Simulation summary

counterpoise-corrected MP2/CBS with CCSD(T) correction for pairs and strains predicts that (HF)(H2O)2 has a binding energy per monomer of 24.1 kJ mol⁻¹.